Computed values

GW (G0W0@HSE06) run on CdGeSbAs (Cc), start: HSE06 finished: computed electronic band gap = 0.30 eV